CaF2-type Ga2Pt
functional: r²SCAN
SC gap: 0.35 meV
relative width of the superconducting gap distribution: 20 %
London penetration depth λL: 30 nm
coherence length: 410 nm
phonon-enhanced Sommerfeld coefficient: 4.2 mJ/(K² mol of formula units)
N(EF) for both spins: 0.36 per eV per atom

LaSn2 (Cmmm)
functional: PBEsol + spin-orbit coupling
SC gap: 0.13 meV
London penetration depth λL: 59 nm
coherence length: 610 nm
phonon-enhanced Sommerfeld coefficient: 6.0 mJ/(K² mol of formula units)
N(EF) for both spins: 0.55 per eV per atom
ωp: 4.1 eV

Hf2GaSb3 (P-4m2)
functional: r²SCAN
SC gap: 0.063 meV
London penetration depth λL: 57 nm
coherence length: 1500 nm
phonon-enhanced Sommerfeld coefficient: 6.6 mJ/(K² mol of formula units)
N(EF) for both spins: 0.33 per eV per atom
ωp: 4.1 eV

A15 AuZr3
functional: PBEsol + spin-orbit coupling
SC gap: 0.49 meV
relative width of the superconducting gap distribution: 35 %
London penetration depth λL: 67 nm
coherence length: 82 nm
phonon-enhanced Sommerfeld coefficient: 17 mJ/(K² mol of formula units)
N(EF) for both spins: 1.09 per eV per atom

NbPd2 (Immm)
functional: r²SCAN
SC gap: 0.046 meV
London penetration depth λL: 39 nm
coherence length: 2000 nm
phonon-enhanced Sommerfeld coefficient: 5.8 mJ/(K² mol of formula units)
N(EF) for both spins: 0.58 per eV per atom
ωp: 6.0 eV

PPdSr (P63/mmc)
functional: r²SCAN
SC gap: 0.11 meV
relative width of the superconducting gap distribution: 100 %
London penetration depth λL: 50 nm
coherence length: 860 nm
phonon-enhanced Sommerfeld coefficient: 4.7 mJ/(K² mol of formula units)
N(EF) for both spins: 0.45 per eV per atom